| formula | space group | functional | result |
|---|---|---|---|
| C2H20CuLi2N6O22P6 | P-1 | r2SCAN+rVV10 | elastic constant C45 -0.9 GPa; elastic constant C46 6.6 GPa; elastic constant C56 5.4 GPa |
| CrSrF6 | R-3m | r2SCAN | largest on-site spin moment 2.028 μ_B |